crystal  space group  theory  remark  result
Al10ZnO16  R3m, no. 160  DFT-r2SCAN  signs depend on the cell's orientation  piezoelectric matrix element d15 (strain-charge form) 0.9 pC/N; piezoelectric matrix element d22 (strain-charge form) 0.4 pC/N; piezoelectric matrix element d31 (strain-charge form) 0.1 pC/N; piezoelectric matrix element d33 (strain-charge form) -0.2 pC/N
Zn2Na2Si2O7  Ama2, no. 40  DFT-r2SCAN  signs depend on the cell's orientation  piezoelectric matrix element d15 (strain-charge form) -0.3 pC/N; piezoelectric matrix element d24 (strain-charge form) 13.1 pC/N; piezoelectric matrix element d31 (strain-charge form) 1.0 pC/N; piezoelectric matrix element d32 (strain-charge form) 3.2 pC/N; piezoelectric matrix element d33 (strain-charge form) -4.6 pC/N
Bi3MnO7  Pm  r²SCAN+U and HSE06  signs depend on the cell's orientation  piezoelectric matrix element d11 (strain-charge form) 10.4 pC/N; piezoelectric matrix element d12 (strain-charge form) 5.9 pC/N; piezoelectric matrix element d13 (strain-charge form) -1.3 pC/N; piezoelectric matrix element d15 (strain-charge form) 10.6 pC/N; piezoelectric matrix element d24 (strain-charge form) 11.8 pC/N; piezoelectric matrix element d26 (strain-charge form) 10.0 pC/N
Nb2Sr6O11  P1, no. 1  DFT-r2SCAN  signs depend on the cell's orientation  piezoelectric matrix element d31 (strain-charge form) -0.2 pC/N; piezoelectric matrix element d32 (strain-charge form) 0.3 pC/N; piezoelectric matrix element d33 (strain-charge form) -0.2 pC/N; piezoelectric matrix element d34 (strain-charge form) 0.3 pC/N; piezoelectric matrix element d35 (strain-charge form) 0.9 pC/N; piezoelectric matrix element d36 (strain-charge form) -0.6 pC/N